Calculated properties

Formula & Symmetry & Theory & Result \\
\hline
orthorhombic PuI$_{3}$ (plutonium triiodide) & Cmcm, no. 63 & r²SCAN+rVV10 & unit cell volume 599.2 Å³; number of formula units Z 4; volume per atom 37.45 Å³ \\
rhombohedral GeSiC$_{2}$ & R3m, no. 160 & SevenNet-l3i5 (machine-learned potential) & unit cell volume (hexagonal axes) 143.8 Å³; number of atoms in the cell 12 \\
orthorhombic In$_{5}$GaP$_{4}$Sb$_{2}$ & C222, no. 21 & LDA & unit cell volume 645.0 Å³; number of formula units Z 2 \\
rhombohedral SrAl$_{2}$TiO$_{6}$ & R32, no. 155 & PBEsol & unit cell volume (hexagonal axes) 301.4 Å³; number of formula units Z 3; volume per atom 10.05 Å³ \\
Sb3AsTe3 & R-3m & r2SCAN & unit cell volume (hexagonal axes, 42 atoms) 1331 Å³ \\
monoclinic Sb$_{4}$SSe$_{5}$ & C2/m, no. 12 & PET-OMAD-S (machine-learned potential) & unit cell volume 543.2 Å³; number of formula units Z 2 \\
BaAgV2F11 & I4/m & PBE+U & unit cell volume (60 atoms) 771.0 Å³ \\
orthorhombic AuAg$_{4}$ & Immm, no. 71 & HSE06 & unit cell volume 176.5 Å³; number of formula units Z 2 \\
rhombohedral RbNa$_{2}$Ag$_{3}$Sb$_{2}$ & R-3m, no. 166 & r²SCAN+rVV10 & unit cell volume (hexagonal axes, 24 atoms) 654.5 Å³ \\
tetragonal IrBeAl & P4/nmm, no. 129 & r2SCAN & unit cell volume 72.60 Å³; number of atoms in the cell 6 \\
Ti$_{2}$InN MAX phase & - & PBEsol & unit cell volume 112.2 Å³; number of formula units Z 2; volume per atom 14.03 Å³ \\
orthorhombic Ta$_{2}$MoCu$_{6}$Al$_{3}$ & Cmmm, no. 65 & MACE-MPA-0 (machine-learned potential) & unit cell volume 325.0 Å³; number of formula units Z 2 \\
NbZr3Se5Te3 & P3m1 & rVV10 & unit cell volume (12 atoms) 327.7 Å³; volume per atom 27.31 Å³ \\
Ba3Zr2SnO9 & Cmmm & PBE+U & unit cell volume 452.3 Å³; number of formula units Z 2 \\
monoclinic HfTiS$_{4}$ & P2$_{1}$, no. 4 & SevenNet-l3i5 (machine-learned potential) & unit cell volume 223.5 Å³; number of formula units Z 2 \\
Li2Cd(CN2)2 & P-3m1 & HSE06 & unit cell volume 106.7 Å³; number of atoms in the cell 9; volume per atom 11.86 Å³ \\